orthorhombic CuReV₂As₂ [Imma, orthorhombic]
functional: r2SCAN meta-GGA
remark: doubtful: the cell and its end members may not have kept one structure
alloy formation enthalpy from the P4/nmm parent compounds VCuAs and VReAs: -46.53 meV per atom